ScBiS2 [No. 1] by rev-vdW-DF2 -> ΔHf -1.39 eV atom⁻¹
NaCr3Se3 [No. 176] by r²SCAN -> valence-band separation Ev1 − Ev2 within the VBM spin channel 0.03 eV
GdCuSi [No. 194] by r²SCAN -> imaginary part of the dielectric constant due to interband transitions at 3 eV 8.1, imaginary part of the dielectric constant due to interband transitions at 5 eV 9.8
Ca2CoWO6 [No. 146] by r2SCAN+U shifted to the HSE06 gap -> direct absorption edge (α = 1 μm⁻¹) 3.67 eV, theoretical optical absorption onset relative to Eg 0.33 eV, direct absorption edge (α = 10 μm⁻¹) 3.89 eV, α_dir(589 nm) 0.00 per μm, ideal solar cell efficiency for a 0.5 μm thick absorber with direct absorption only 0.6 %